Computed values

r2SCAN+rVV10 with HSE06 band edges gives a scandium-on-magnesium substitution (Sc_{Mg}) in B4 MgSe (defect formation energy minimized over growth conditions) (remark: further charges may be stable) a defect formation energy at the valence band maximum (q = +1) of -1.71 eV. r2SCAN predicts that CaYRhPt [P4mm, no. 99] has a d_NN(Y–Rh) of 2.90 Å, a d_NN(Y–Pt) of 2.94 Å and a d_NN(Ca–Rh) of 3.05 Å. r2SCAN predicts that Pd3Zn [I4/mmm, no. 139] has a Pd 4d partial density of states at the Fermi level per eV per Pd atom of 1.07 and a Zn 3d partial density of states at the Fermi level per eV per Zn atom of 0.010. r2SCAN predicts that Pt6Sn5 [C2/c, no. 15] has a modulus of rigidity of 46 GPa and a Young modulus of 126 GPa.